Simulation summary

Task: estimate the r²SCAN+D4 with independent particles and HSE06's gap, where absorption reaches 1 per μm result for Ge4Se3S (space group P-1) (remark: 0.52 eV above the gap).
Answer: E(α = 1 μm⁻¹) 2.00 eV

Q: What does an independent-particle absorption spectrum (r²SCAN, shifted to HSE06's gap) give for Lu2V2O7 (space group C2/m) (remark: by direct transitions alone, 0.21 eV above the indirect gap)?
A: The E(α = 1 μm⁻¹) is 1.39 eV.

Task: estimate the r²SCAN+rVV10 with independent particles and HSE06's gap, where absorption reaches 1 per μm result for Zn2SnSeSCl4 (space group Pmm2) (remark: by direct transitions alone, 0.58 eV above the indirect gap).
Answer: E(α = 1 μm⁻¹) 2.42 eV

Task: estimate the r²SCAN with independent particles and HSE06's gap, where absorption reaches 1 per μm result for LuNbO3 (space group Amm2) (remark: by direct transitions alone, 0.04 eV above the indirect gap).
Answer: E(α = 1 μm⁻¹) 2.25 eV